Computed values

Q: What does PBE+D3(BJ) give for W<sub>3</sub>SnSe<sub>8</sub> in Pmm2, orthorhombic?
A: The cell volume V (Z = 1) is 257.1 Å³.

Task: estimate the PBEsol result for TiCu3 in Fm-3m.
Answer: cell volume V (Z = 4) 198.8 Å³

Task: estimate the r²SCAN+rVV10 result for LiBa<sub>2</sub>BiSe in P6<sub>3</sub>/mmc, hexagonal.
Answer: cell volume V (10 atoms) 342.3 Å³

Q: What does PET-MAD-S 1.6+D3(BJ) (machine-learned potential) give for BaYSe<sub>2</sub>Cl in P4/mmm, tetragonal?
A: The cell volume V (5 atoms) is 155.5 Å³ and the volume per atom is 31.11 Å³.

Q: What does revPBE give for LaNi in Cmcm, orthorhombic?
A: The cell volume V (Z = 4) is 189.5 Å³.

Q: What does GFN1-xTB (tight binding) give for AlB<sub>3</sub>N<sub>3</sub>P in R3m, rhombohedral?
A: The cell volume V (hexagonal axes) is 211.7 Å³, the number of atoms in the cell is 24 and the volume per atom is 8.822 Å³.

Q: What does r²SCAN+rVV10 give for NiAs-type cobalt monoselenide in P6<sub>3</sub>/mmc, hexagonal?
A: The cell volume V (4 atoms) is 61.68 Å³.

Q: What does r2SCAN give for Mg3HgO4 in Pmn21?
A: The cell volume V is 209.1 Å³ and the number of formula units Z is 2.

Q: What does PBEsol give for ReCr<sub>8</sub> in I4/mmm, tetragonal?
A: The cell volume V (Z = 2) is 208.5 Å³.

Task: estimate the GFN1-xTB (tight binding) result for TiMo<sub>3</sub>S<sub>4</sub>Se<sub>4</sub> in Pm, monoclinic (remark: doubtful: it relaxed to a cell whose proportions differ from the given one's by over 8%).
Answer: cell volume V (Z = 1) 226.3 Å³

Task: estimate the r2SCAN result for Fe3Sc3Ga2Se12 in P63.
Answer: cell volume V 998.0 Å³ and number of atoms in the cell 40

Task: estimate the r2SCAN result for Mg<sub>14</sub>ZnSn in P-6m2, hexagonal.
Answer: cell volume V 350.2 Å³ and number of atoms in the cell 16

Task: estimate the PBE+U result for Rb<sub>2</sub>MnCu<sub>3</sub>F<sub>10</sub> in P-1, triclinic.
Answer: cell volume V (16 atoms) 253.3 Å³

Q: What does r2SCAN give for BaHfN<sub>2</sub> in P4/nmm, tetragonal?
A: The cell volume V (Z = 2) is 143.3 Å³.

Task: estimate the PBEsol result for ScV<sub>3</sub>Ru<sub>4</sub> in P4/mmm, tetragonal.
Answer: cell volume V 109.6 Å³ and number of atoms in the cell 8

Q: What does PBEsol give for IrPb in Cmcm, orthorhombic?
A: The cell volume V (8 atoms) is 165.7 Å³.

Task: estimate the r2SCAN result for Zr<sub>4</sub>Rh<sub>2</sub>B<sub>11</sub> in R-3m, rhombohedral.
Answer: cell volume V (hexagonal axes) 509.0 Å³ and number of formula units Z 3

Task: estimate the optB86b-vdW result for LiPtCd2 in Fm-3m.
Answer: cell volume V 275.3 Å³ and number of atoms in the cell 16

Q: What does r2SCAN give for Li<sub>3</sub>Rh<sub>2</sub>NpSe<sub>6</sub> in C2/m, monoclinic?
A: The cell volume V is 473.5 Å³ and the number of atoms in the cell is 24.

Task: estimate the r2SCAN result for LiSmSe2 in I4_1/amd, #141.
Answer: cell volume V 393.8 Å³ and number of atoms in the cell 16

Task: estimate the optB88-vdW result for B2 PdLi.
Answer: cell volume V (Z = 1) 26.67 Å³

Task: estimate the r²SCAN+rVV10 result for defect chalcopyrite zinc indium telluride.
Answer: cell volume V 470.1 Å³ and number of formula units Z 2

Task: estimate the r2SCAN result for Hf<sub>4</sub>CuAg<sub>3</sub>Ge<sub>8</sub> in I-42m, tetragonal.
Answer: cell volume V 552.7 Å³, number of atoms in the cell 32 and volume per atom 17.27 Å³

Q: What does r²SCAN+rVV10 give for RbKPtC<sub>2</sub> in P-3m1, trigonal?
A: The cell volume V (10 atoms) is 245.1 Å³.